Simulation summary

1. Al5Si [P-62m], (10-10) surface, 4.2 Å film: GGA-PBEsol E_vac − EF 4.13 eV
2. monoclinic Ca2CrNbO6 [P21/c]: r2SCAN+U ΔE to next VB (same spin) 0.16 eV
3. α-aluminum oxide, Ge_Al–C_Al complex: HSE (remark: C_Al–Ge_Al(-6) has rearranged away from the named sites; some electrons of C_Al–Ge_Al(-6) may be the host's own; C_Al–Ge_Al(-6) may not be converged; the host may rearrange around C_Al(-3); some electrons of Ge_Al(-3) may be the host's own) Eb (Fermi level at the conduction band minimum, positive if bound) 1.72 eV
4. rhombohedral ordered In0.5Al0.5ScSb2 [R3m]: SevenNet-0 (machine-learned potential) frequency of the lowest Γ-point optical mode (negative values denote imaginary frequencies) 24.00 cm-1